ordered W0.5Mo0.5Se2 (space group Cmm2) was studied in DFT-HSE06 (remark: doubtful: it includes the strain energy of another functional's geometry), where its E_f equals -0.69 eV/atom.

Within r2SCAN+rVV10, TaWSe3Te (space group P3m1) (+3% shear strain between [0001] and [1-100]) is found to have a calculated band gap E_g of 0.00 eV.

Within DFT-PBEsol, CSY2 (space group R3m) is found to have a softest optical mode frequency at q = 0 (negative if unstable) of 140.5 cm^-1.

Within DFT-r2SCAN, Cu4LaPd (space group P-6m2) is found to have a lightness (L*) of 77, a CIELAB a* of 2 and a chroma C* of 3.

Within r2SCAN+rVV10 with HSE06 band edges, P63/mmc MoSe2 (0001) with a Pnma LaGaO3 (110) overlayer is found to have a valence-band offset (LaGaO3 minus MoSe2) of -1.83 eV and a conduction-band offset (LaGaO3 minus MoSe2) of 2.27 eV.

amorphous Zr-Si-Y-O (cation ratio Zr:Si:Y = 63:29:8) was studied in r2SCAN+rVV10 (remark: a learned potential made the glass), where its average Born dynamical charge of oxygen equals -2.27 e, its average Born dynamical charge of silicon equals 3.51 e, its average Born dynamical charge of yttrium equals 3.93 e and its average Born dynamical charge of zirconium equals 4.93 e.

Within DFT-HSE06, BiPdSbO6 (space group P312) is found to have a calculated direct gap E_g^dir of 2.59 eV, a calculated band gap including spin-orbit coupling of 1.61 eV and a calculated minimum direct band gap with spin-orbit coupling of 2.29 eV.

Within DFT-r2SCAN, Li6AsS5I (space group Cc) is found to have an energy above hull (E_hull) of 0.0 meV atom⁻¹, an atomisation energy per atom of 3.33 eV/atom, a density of 2.50 g/cc and a formation energy per atom including spin-orbit coupling of -1.148 eV/atom.

ScHfPb (space group P4/nmm) was studied in PET-MAD-S 1.6 (machine-learned potential), where its softest optical mode frequency at q = 0 (negative if unstable) equals 58.89 cm^-1.

Within DFT-r2SCAN, SrMgAu5 (space group I-4m2) is found to have a spectral reflectance R(λ) at 450 nm of 54 %, a spectral reflectance R(λ) at 550 nm of 70 %, a spectral reflectance R(λ) at 633 nm of 69 % and a spectral reflectance R(λ) at 650 nm of 68 %.

Ta (110) on top of In2O3 (110) (bixbyite structure) was studied in r2SCAN+rVV10 with HSE06 band edges, where its n-type barrier height equals -0.64 eV.

Within HSE12, Cl6K3Sc (space group R-3) (+0.8% [0001] uniaxial strain) is found to have a calculated band gap E_g of 6.37 eV.

ordered Ga0.875Al0.125S (space group P3m1) (+1% (0001) biaxial strain) was studied in HSE06+D3, where its length of lattice vector a equals 3.613 Å, its c lattice constant equals 31.62 Å, its density equals 3.583 g/cc, its mean nearest-neighbour distance equals 2.334 Å, its shortest Al nearest-neighbour distance equals 2.317 Å and its maximum first-shell bond length around aluminum equals 2.504 Å.

The (110) facet of Rh5Sc4Zr (space group P4/mmm) (6.8 Å thick layer) was studied in DFT-r2SCAN, where its work function equals 4.09 eV.

Within DFT-r2SCAN, AsO4TlZn (space group P21) is found to have an E_f of -1.43 eV/atom.

Au6Ba2BiZn (space group C2/m) was studied in DFT-r2SCAN, where its width of the hyperbolic frequency range equals 0.00 eV and its interband ε_2 averaged over 800–2500 nm equals 34.

Ca2O7Te2 (space group Cm) was studied in DFT-r2SCAN, where its energy above hull (E_hull) equals 64 meV atom⁻¹, its atomisation energy per atom equals 4.58 eV/atom, its density equals 4.66 g/cc and its formation energy per atom including spin-orbit coupling equals -1.968 eV/atom.

Within r2SCAN+rVV10, GeK2Se3 (space group P-1) is found to have a centroid of the occupied Se 4p PDOS (E_VBM = 0) of -1.39 eV.

Within r2SCAN+rVV10, Pb2In3SbS8 (space group R3m) is found to have an antimony 5s occupation number per atom of 1.8, a centroid of the occupied Sb 5s PDOS (E_VBM = 0) of -8.61 eV, an antimony 5p occupation number per atom of 2.5, a sulfur 3p occupation number per atom of 4.7 and a centroid of the occupied S 3p PDOS (E_VBM = 0) of -2.44 eV.

C2SiTa2Zr (space group P63mc) was studied in DFT-PBEsol, where its incompressibility equals 229 GPa.

Within DFT-r2SCAN, BaZn12 (space group I4/mmm) (remark: metallic, and in good metals electrons carry most of the heat) is found to have a ratio of bulk to shear moduli (K/G) of 1.78, a longitudinal sound velocity v_L of 4.07 km s⁻¹, a transverse acoustic velocity of 2.31 km s⁻¹, an average sound velocity of 2.57 km s⁻¹, a Θ_D of 299 K and a κ_ph,min of 0.74 W/m·K.

Cu4O8Ti3 (space group R-3m) (element: Li) was studied in the filling of voids (a learned potential's choice of filling), where its lithium atoms accommodated per host formula unit equals 1.

BaH9Mn (space group P63/mmc) was studied in DFT-r2SCAN, where its conduction-band density-of-states effective mass equals 1.6 m_e, its CB effective density of states at 300 K equals 5.1e+19 cm^-3, its energy offset of the second conduction band from the first equals 0.96 eV, its effective mass (holes) equals 7.6 m_e, its density of states effective mass of holes equals 20 m_e and its effective density of states in the valence band at 300 K equals 2.2e+21 cm^-3.

AuGa4In (space group C2/m) was studied in DFT-r2SCAN, where its density of states at the Fermi energy including spin-orbit interaction equals 0.38 per eV per atom.